* Cd3SSeTe (Cc): Stillinger-Weber (force field) unit cell volume 687.0 Å³, number of atoms in the cell 24